DFT results

DFT-r2SCAN predicts that NbO (space group P4/nmm) (cell parameters taken from VO) has a density of electronic states g(E) within roughly 0.2 eV on either side of the Fermi level of 0.334 states/eV per atom and a mean carrier speed at the Fermi energy of 7.351 10⁵ m/s.
DFT-r2SCAN gives Pt2Si3 (space group P-3m1) (cell parameters taken from Pt2Al3) a density of electronic states g(E) within roughly 0.2 eV on either side of the Fermi level of 0.416 states/eV per atom.